Calculated properties

scandium orthovanadate (ScVO4) (space group #14) by r2SCAN => ΔEf -3.00 eV/atom
TlSrInO4 (space group P21/m) by r2SCAN => ΔEf -1.86 eV/atom
TiMnBa2O6 (space group #225) by r2SCAN+U => ΔEf -2.92 eV/atom
Nb3Te (space group #223) by r2SCAN => ΔEf -0.21 eV/atom
half-Heusler LiBeSb (space group F-43m) by HSE06+D3 => ΔEf -0.39 eV/atom
ordered InTe0.5S2.5 (space group #1) by r2SCAN => ΔEf -0.38 eV/atom
AgCo3TaNb (space group #160) by MACE-MPA-0 (machine-learned potential) => ΔEf 0.15 eV/atom
NiCu2O3 (space group #2) by r2SCAN+U => ΔEf -0.94 eV/atom